Simulation summary

DFT (PBE) gives GaAlSe3 in R3c a volume of the conventional unit cell (hexagonal axes, Z = 6) of 648.8 Å³.

PET-OMat-S (machine-learned potential) predicts that CrSb₂ in Pnn2 has a conventional cell volume of 142.2 Å³ and a number of atoms in the cell of 6.

BEEF-vdW gives IrFeCaGe₂ in I-4m2 a conventional cell volume (10 atoms) of 178.5 Å³.

DFT (LDA) predicts that rock-salt PbTe in Fm-3m has a unit cell volume of 261.6 Å³ and a number of formula units Z of 4.

PET-OMat-S (machine-learned potential) predicts that HfCuGe in P63/mmc has a unit cell volume of 97.39 Å³ and a number of formula units Z of 2.

DFT (r2SCAN) gives AuBaGe in Imm2 a unit cell volume (Z = 4) of 329.8 Å³.

DFT (r2SCAN) predicts that CuNi₃CaB in P6/mmm has a volume of the unit cell of 149.8 Å³ and a number of atoms in the cell of 12.

hybrid DFT (HSE06) gives SrN₂ in I4/mmm a conventional cell volume (6 atoms) of 91.07 Å³.

SevenNet-l3i5 (machine-learned potential) gives CdTlN3O6 in R3 a cell volume (hexagonal axes, Z = 3) of 494.1 Å³ and a volume per atom of 14.97 Å³.

DFT (r2SCAN) predicts that Cs2InBiI6 in R-3 has a unit cell volume (hexagonal axes) of 1485 Å³ and a number of atoms in the cell of 30.

B3LYP gives PbZn₁₆Mg₇As₁₆ in C2/m a volume of the conventional unit cell (Z = 2) of 1647 Å³.

DFT (PBEsol) gives rock-salt SnS in Fm-3m a cell volume (8 atoms) of 188.9 Å³.

PET-MAD-S 1.6 (machine-learned potential) predicts that Al₅P₃As₂ in I-4m2 has a unit-cell volume of 429.1 Å³ and a number of formula units Z of 2.

DFT (PBE) predicts that SrGeMoO6 in P312 has a unit cell volume of 124.2 Å³ and a number of formula units Z of 1.

DFT (r2SCAN) gives Au₂Mn in C2/m a unit-cell volume (Z = 4) of 202.9 Å³ and a volume per atom of 16.91 Å³.

DFT (r2SCAN) predicts that FeMgCsTe₃ in Cmcm has a unit cell volume of 841.0 Å³, a number of formula units Z of 4 and a volume per atom of 35.04 Å³.

DFT (PBEsol) gives LuTi2N2 in Immm a volume of the conventional unit cell (Z = 2) of 128.5 Å³.

DFT (PBEsol) gives AlIn₄PAs₄ in I-4m2 a unit cell volume of 528.9 Å³ and a number of formula units Z of 2.

DFT (PBEsol) predicts that 4H-Ag has a volume of the unit cell of 66.67 Å³ and a number of atoms in the cell of 4.

HSEsol gives CaP in P-62m a volume of the conventional unit cell of 281.9 Å³ and a number of formula units Z of 6.

PET-OMat-S (machine-learned potential) predicts that ordered Cd₀.₈Hg₀.₂S in I-4m2 has a unit-cell volume of 526.2 Å³ and a number of atoms in the cell of 20.

PET-MAD-S 1.6 (machine-learned potential) predicts that Hf5Zr3Pt2Cu2 in Cm has a cell volume V of 461.4 Å³, a number of formula units Z of 2 and a volume per atom of 19.22 Å³.

DFT (r2SCAN) gives FeBi₂O₆ in P321 a cell volume V (Z = 3) of 349.9 Å³.

DFT (r2SCAN) predicts that Pt₆SrB₄ in P-3m1 has a conventional cell volume of 172.9 Å³ and a number of formula units Z of 1.

BLYP predicts that TaCl₄ in C2/m has a volume of the unit cell of 1497 Å³ and a number of formula units Z of 4.

r2SCAN+rVV10 gives Mo₂Te₃Se in P6₃/mmc a volume of the conventional unit cell of 588.7 Å³ and a number of formula units Z of 4.

MACE-MPA-0 (machine-learned potential) predicts that IrGe2 in Fm-3m has a unit cell volume (Z = 4) of 210.0 Å³.

PET-MAD-S 1.6 (machine-learned potential) gives CaAlSiH in P3m1 a unit-cell volume of 69.50 Å³ and a number of formula units Z of 1.

DFT (r2SCAN) predicts that Fe₁₄MnV₅Ti₄Si₈ in F-43m has a cell volume V of 1446 Å³ and a number of atoms in the cell of 128.

DFT (r2SCAN) gives Ta₄SrO₈ in R3m a unit cell volume (hexagonal axes, Z = 3) of 571.0 Å³.

SevenNet-l3i5 (machine-learned potential) predicts that ordered TiNiGe₀.₅Si₀.₅ in Pmn2₁ has a unit cell volume (12 atoms) of 163.6 Å³.

DFT (LDA) gives CoPtNi3Al3 in P4mm a cell volume V of 92.22 Å³ and a number of atoms in the cell of 8.